Simulation summary

At the GGA-PBEsol level, Li₂Y₆N₇ [R3̄m] shows a phonon-limited resistivity along the most conductive direction at 300 K of 68.76 μΩ-cm, a ratio of the resistivity along the least conductive direction to that along the most conductive of 2.34, a phonon-limited electrical resistivity at 77 K from the Ziman formula of 5.27 μΩ-cm, a phonon-limited (1/ρ)(dρ/dT) at T = 300 K of 0.460 % per K, a Drude scattering time τ at 300 K of 16.4 fs and a Drude plasma frequency ωp from PBEsol of 1.87 eV.